Computed values

According to r²SCAN, Au$_2$SbAsTe$_2$ (space group P2$_1$/c) has a bulk modulus of 26 GPa.
According to r²SCAN, MgZn$_2$O$_3$ (space group Immm) has a bulk modulus of 184 GPa.
At the PBEsol level, Zr6FeCo5 (space group Cmmm) shows a bulk modulus of 146 GPa.
According to PBEsol, Y6Ga2N (space group Fm-3m) has a bulk modulus of 68 GPa.
According to r²SCAN, CaPb$_3$ (space group Pm$\bar{3}$m) has a bulk modulus of 42 GPa.
At the r²SCAN level, Sr2RhIr (space group Amm2) shows a bulk modulus of 57 GPa.
According to r²SCAN, CaHfAsP (space group R3m) has a bulk modulus of 83 GPa.
According to r²SCAN, MgNbRu2 (space group Fm-3m) has a bulk modulus of 203 GPa.